Simulation summary

r2SCAN with the coupling to phonons run on NbOsSn (space group F-43m) finished: electronic heat capacity coefficient γel (r2SCAN functional) = 18.20 mJ/(mol K²)